Calculated properties

Calculations on CrC (Cmcm) with PET-OMat-S (machine-learned potential) yield a unit-cell volume of 65.01 Å³ and a number of formula units Z of 4.
With r2SCAN, we obtain for BAl5N4P2 (P3m1) a cell volume (12 atoms) of 145.2 Å³.
With PBE, we obtain for sodium tetrathiotantalate (I-43m) a cell volume of 373.8 Å³ and a number of atoms in the cell of 16.
Calculations on MnMoB2 (Pmc21) with r2SCAN yield a volume of the unit cell of 76.56 Å³ and a number of formula units Z of 2.